Calculated properties

GGA-PBEsol run on BeCd4S5 (I-4m2, #119) (remark: doubtful) finished: mean electronic dielectric constant ε_∞ = 6.219, n_∞ (orientational average) = 2.494
r²SCAN run on kolbeckite (ScPO4·2H2O) finished: m_h* (26° from a*) = 2.8 m0, hole mass along an axis tilted 6° from [10−1] = 5.2 m0, hole effective mass along the b axis = 21 m0
r2SCAN+rVV10 run on amorphous Hf38Zr29La21Mg12 oxynitride with 40% N (remark: a learned potential made the glass) finished: minimum thermal conductivity κ_min at room temperature from the Cahill model = 0.87 W/(m K), Cahill-Pohl minimum thermal conductivity at high temperature = 0.96 W/(m K), longitudinal speed of sound = 4.86 km s⁻¹, shear-wave velocity V_S = 2.58 km s⁻¹
r2SCAN+rVV10 run on P-3m1 SnS2(0001) on P-1 Te3SeO8(001) finished: W_sep = 0.203 J m-2, shortest distance across the interface = 3.15 Å, dipole-induced potential shift at the interface = -0.0154 eV
r²SCAN run on ZnZrSc2 (Imm2, #44) finished: shortest Sc–Zn bond length = 2.79 Å, shortest Zr–Zn bond length = 2.84 Å
r2SCAN with HSE06 band edges run on SrSiO3 (P-1, #2), interstitial hydrogen atom, at the allowed chemical potentials that minimize its formation energy finished: formation energy ΔE_f with the Fermi level at the center of the bandgap = 1.15 eV
r²SCAN run on Sn3Pt2 (P63/mmc, #194), silicon dissolved at low concentration (remark: it replaces Sn) finished: E_sol at the solubility limit = 0.19 eV, relaxation volume ΔV_rel = -9.5 Å³ per solute atom
r²SCAN run on Ga2RhZr2 (P4/mbm, #127) finished: ρλ figure of merit along the worst transport axis = 22.8 ×10⁻¹⁶ Ω m²
r²SCAN run on Sr6CaMg (I4/mmm) finished: theoretical energy gap = 0.0 eV
HSE run on (11-20) LiClO4·3H2O surface (P63mc, #186), terminated by half a layer of H over half a layer of H and O, from the bulk band edges finished: surface electron affinity (EA) = 0.7 eV
r²SCAN run on (110) half-Heusler PtTiGe surface (F-43m, #216), terminated by PtTiGe over PtTiGe finished: outward displacement of the outermost Ti atoms relative to the slab centre = -0.04 Å, outward displacement of the outermost Pt atoms relative to the slab centre = -0.13 Å, outward displacement of the outermost Ge atoms relative to the slab centre = 0.04 Å
r2SCAN+rVV10 run on Cd(H2PO3)2·H2O (P-1, #2) finished: magnetic moment per atom = 0.0 μ_B/atom
r2SCAN + spin-orbit coupling run on Al2MgCa2Si3O12 (P1, #1), p-type transport (remark: The holes are so heavy that they may hop rather than move in bands, which the calculation assumes) finished: thermoelectric power at room temperature and a carrier density of 1e+18 cm⁻³ = 811 μV K⁻¹, thermoelectric power at room temperature and a carrier density of 1e+19 cm⁻³ = 612 μV K⁻¹, thermoelectric power at room temperature and a carrier density of 1e+20 cm⁻³ = 414 μV K⁻¹, thermoelectric power at room temperature and a carrier density of 1e+21 cm⁻³ = 213 μV K⁻¹
HSE run on Ca2Pt3CuGa4 (P-4m2), Na substituting for Ca, 1 in 8 finished: substitutional energy = 1.5 eV
r²SCAN run on Ce2O2Te (I4/mmm) finished: onset of opposite-spin states below the top of the valence band = 1.51 eV, width of the fully spin-polarized energy window above the CBM = 0.56 eV
r2SCAN+U run on Ni3CuLi4O8 (C2/m, #12) finished: distance to the convex hull = 29 meV atom⁻¹, D_calc = 4.81 g/cm3
r2SCAN+rVV10 shifted to the HSE06 gap run on BiLuCl6 (C2, #5) finished: n(589 nm, E ⊥ ab) = 1.93, index of refraction along a at a wavelength of 589 nm = 1.99, real part of the refractive index for E ∥ b at 589 nm = 2.00
r²SCAN run on AlMn2Zr3 (P4/mmm, #123) finished: average spin moment m_s per Mn site including the moments it induces = 2.76 μB
r²SCAN run on glassy Fe80P13Ta7 (remark: a learned potential made the glass) finished: material density = 8.268 g/cm3, mean coordination number (MCN) = 12.46, mean bond length = 2.605 Å, formation energy E_f = -0.039 eV atom⁻¹
r²SCAN run on Ga7ZnLa2 (P-4m2, #115) (remark: metallic, and in good metals electrons carry most of the heat) finished: B/G = 2.13, longitudinal sound velocity v_L = 4.23 km s⁻¹, shear sound velocity = 2.27 km s⁻¹, average speed of sound = 2.54 km s⁻¹, Θ_D = 278 K, minimal lattice thermal conductivity (k_min) = 0.66 W/(m K)
r²SCAN run on Li3FeN2 (Ibam) finished: valence-band separation E_v1 − E_v2 within the VBM spin channel = 0.00 eV
r²SCAN run on Pt4MgY2Si3 (P-4m2, #115) finished: imaginary part of the interband dielectric function at 3 eV = 7.4, imaginary part of the interband dielectric function at 5 eV = 7.7
r²SCAN run on Ni6La12Sb (Im-3, #204) finished: optical dielectric constant (real part, 633 nm) = -3.0, ε_2 at 633 nm = 16
GGA-PBEsol run on SnSTe (F-43m, #216) finished: Poisson's ratio (Hill) = 0.398, longitudinal sound velocity v_l (polycrystalline) = 2.866 km s⁻¹, polycrystalline transverse sound velocity = 1.180 km s⁻¹, θ_D from elastic constants = 131.0 K
r²SCAN run on GaScMnS4 (Pnma, #62), at a temperature of 600 K finished: intragranular κ_lat along the a axis (grain size 100 nm) = 1.1 W/(m K), lattice thermal conductivity along the b axis within a single 100 nm grain = 1.4 W/(m K), phonon thermal conductivity in the c direction inside one 100 nm grain = 1.5 W/(m K)
r²SCAN run on Ba5P4 (Pnma, #62) finished: r2SCAN-calculated gap in the absence of spin-orbit effects = 1.19 eV
TM run on AlCuNi2 (Pmmm, #47) finished: theoretical energy gap = 0.0 eV
r²SCAN run on La6C2NS3 (C2/m, #12) finished: optical dielectric constant (real part, 633 nm) = 4.7, ε_2 at 633 nm = 4.2
r2SCAN+rVV10 shifted to the HSE06 gap run on Ta2Se3S6 (P-1, #2) finished: theoretical energy difference ΔE (absorption onset minus band gap) = 0.24 eV, direct absorption edge (α = 10 μm⁻¹) = 1.67 eV, direct absorption coefficient at 589 nm = 29 per μm, ideal solar cell efficiency η (thickness L = 0.5 μm, direct absorption) = 26.0 %
r2SCAN+rVV10 shifted to the HSE06 gap run on LaK3Cl6 (P21/c, #14) finished: direct absorption edge (α = 1 μm⁻¹) = 6.93 eV, theoretical energy difference ΔE (absorption onset minus band gap) = 0.06 eV, direct absorption edge (α = 10 μm⁻¹) = 6.99 eV, direct absorption coefficient at 589 nm = 0.00 per μm, ideal solar cell efficiency η (thickness L = 0.5 μm, direct absorption) = 0.0 %
r2SCAN+rVV10 run on OsBr4 (Pbca, #61) finished: heat of formation = -0.2 eV atom⁻¹
r²SCAN run on Ti4CoSe8 (C2/m, #12) finished: volume per atom = 20 Å³ per atom